{"formula": "tetragonal SrMgGaSn2", "sg": "I-4m2, #119", "xc": "r2SCAN", "worst-axis ρ0λ [×10⁻¹⁶ Ω m²]": 29.6}
{"formula": "Mg2Cu5Zn", "sg": "P4/mmm", "xc": "r2SCAN", "bulk modulus B0 [GPa]": 107}